First-principles data

Q: What does r2SCAN give for ZnZr3Hf3Sb2 [#189]?
A: The volume of the unit cell is 193.0 Å³, the number of formula units Z is 1 and the volume per atom is 21.45 Å³.

Task: estimate the r2SCAN result for PbLiRbF6 [#163].
Answer: unit-cell volume 316.8 Å³, number of formula units Z 2 and volume per atom 17.60 Å³

Task: estimate the r2SCAN result for defect chalcopyrite cadmium indium telluride.
Answer: volume of the unit cell 509.2 Å³ and number of formula units Z 2

Task: estimate the WC result for AlInAsSb [#160].
Answer: unit cell volume (hexagonal axes) 341.8 Å³ and number of formula units Z 3

Task: estimate the r2SCAN result for Ag3Cu2 [#12].
Answer: unit cell volume (Z = 4) 299.4 Å³ and volume per atom 14.97 Å³

Q: What does PET-OMat-S (machine-learned potential) give for LuC2 [C2/c]?
A: The unit-cell volume is 155.9 Å³ and the number of atoms in the cell is 12.

Q: What does PBEsol give for LuCsTe2 [#194]?
A: The conventional cell volume (Z = 2) is 291.7 Å³.

Q: What does vdW-DF-C09 give for NaNCO [#160]?
A: The cell volume V (hexagonal axes, 12 atoms) is 166.0 Å³.

Q: What does r2SCAN give for BiSn2SbSe2S3 [#8]?
A: The unit cell volume (18 atoms) is 501.0 Å³.

Q: What does PBEsol give for NiCoRu [#156]?
A: The volume of the unit cell (Z = 2) is 69.74 Å³.

Q: What does r2SCAN0 give for AuScBaTe3 [#63]?
A: The cell volume is 730.4 Å³ and the number of formula units Z is 4.

Task: estimate the r2SCAN result for Co2TbGe2 [#139].
Answer: unit-cell volume (10 atoms) 158.1 Å³

Q: What does HSE06 give for InAgPt2 [#123]?
A: The cell volume V is 66.62 Å³ and the number of formula units Z is 1.

Task: estimate the r2SCAN result for copper germanium sulfide (Cu2GeS3) [#44].
Answer: volume of the unit cell (Z = 2) 219.6 Å³ and volume per atom 18.30 Å³

Task: estimate the rev-vdW-DF2 result for SiGeCl4 [#31].
Answer: conventional cell volume (12 atoms) 339.6 Å³

Task: estimate the r2SCAN result for KAgTe [P-6m2].
Answer: unit cell volume 97.29 Å³ and number of formula units Z 1